First-principles data

PBEsol, harmonic predicts that AgBiTe2 (space group Fd-3m, #227) has a ratio of the lowest phonon gap's upper edge to its lower (1 if there is no gap) by PBEsol of 1, a zero-point energy by PBEsol of 14.3 meV per atom and a vibrational entropy at 298 K by PBEsol of 207.6 J/(mol K).
PBEsol, harmonic predicts that La2YAl (space group Cmcm, #63) has a ratio of the lowest phonon gap's upper edge to its lower (1 if there is no gap) by PBEsol of 1.11, a zero-point energy by PBEsol of 20.7 meV per atom and a vibrational entropy at 298 K by PBEsol of 176.8 J/(mol K).
PBEsol, harmonic gives ThMgGe (space group I4/mmm, #139) a ratio of the lowest phonon gap's upper edge to its lower (1 if there is no gap) by PBEsol of 1.16, a zero-point energy by PBEsol of 28.3 meV per atom and a vibrational entropy at 298 K by PBEsol of 106.8 J/(mol K).
PBEsol, harmonic gives ZrGe (space group Fm-3m, #225) a ratio of the lowest phonon gap's upper edge to its lower (1 if there is no gap) by PBEsol of 1, a zero-point energy by PBEsol of 33.7 meV per atom, a vibrational entropy at 298 K by PBEsol of 61.6 J/(mol K) and a harmonic heat capacity at 298 K by PBEsol of 46.6 J/(mol K).
PBEsol, harmonic gives CsHf2Se6 (space group Immm, #71) a ratio of the lowest phonon gap's upper edge to its lower (1 if there is no gap) by PBEsol of 1.03, a zero-point energy by PBEsol of 24.5 meV per atom, a vibrational entropy at 298 K by PBEsol of 354.6 J/(mol K) and a harmonic heat capacity at 298 K by PBEsol of 216.0 J/(mol K).
PBEsol, harmonic predicts that Li2HfI6 (space group R3) has a ratio of the lowest phonon gap's upper edge to its lower (1 if there is no gap) by PBEsol of 1.3, a zero-point energy by PBEsol of 19.8 meV per atom, a vibrational entropy at 298 K by PBEsol of 424.8 J/(mol K) and a harmonic heat capacity at 298 K by PBEsol of 217.8 J/(mol K).
PBEsol, harmonic predicts that CsCdSb (space group P-6m2, #187) (element: Cs) has a ratio of the lowest phonon gap's upper edge to its lower (1 if there is no gap) by PBEsol of 1, a zero-point energy by PBEsol of 14.5 meV per atom, a vibrational entropy at 298 K by PBEsol of 161.1 J/(mol K), a mean frequency of Cs's vibrations by PBEsol of 49 cm⁻¹, a mean force constant of Cs by PBEsol of 20 N/m and a root-mean-square displacement of Cs along one axis at 0 K by PBEsol of 0.0526 Å.
PBEsol, harmonic predicts that Ag2HgSnS4 (space group I-4) has a ratio of the lowest phonon gap's upper edge to its lower (1 if there is no gap) by PBEsol of 1.11, a zero-point energy by PBEsol of 30.2 meV per atom and a vibrational entropy at 298 K by PBEsol of 319.2 J/(mol K).